## rutile GeO2 (P42/mnm)
r2SCAN results
unit-cell volume: 56.04 Å³
number of atoms in the cell: 6
volume per atom: 9.341 Å³

## low quartz (SiO2)
PET-OMat-S+D3(BJ) (machine-learned potential) results
unit cell volume: 113.8 Å³
number of atoms in the cell: 9
volume per atom: 12.65 Å³

## CoSi2 (P6/mmm)
PET-OMat-S (machine-learned potential) results
unit cell volume (3 atoms): 38.36 Å³

## ZnMgCa (Pbcm)
r2SCAN results
cell volume V: 295.0 Å³
number of atoms in the cell: 12
volume per atom: 24.58 Å³

## In2V3TiC2 (P3m1)
MS0 results
conventional cell volume: 108.3 Å³
number of atoms in the cell: 8
volume per atom: 13.53 Å³

## FeVMoO7 (R-3)
r2SCAN+U results
unit cell volume (hexagonal axes): 1049 Å³
number of formula units Z: 6

## TiCr2CN2 (P3m1)
PBEsol results
unit cell volume: 50.76 Å³
number of formula units Z: 1

## SbI2Cl (P-1)
r2SCAN+rVV10 results
conventional cell volume (Z = 2): 309.0 Å³

## β-SnSe (Cmcm)
LDA results
unit cell volume: 201.7 Å³
number of atoms in the cell: 8

## SnHfCl8 (P2)
PBE+D3(BJ) results
cell volume V: 273.9 Å³
number of atoms in the cell: 10

## CdHg5Sm3 (P6_3/mcm)
r2SCAN results
volume of the conventional unit cell (18 atoms): 448.7 Å³

## half-Heusler PtScSb
PBE results
unit cell volume: 261.1 Å³
number of atoms in the cell: 12
volume per atom: 21.76 Å³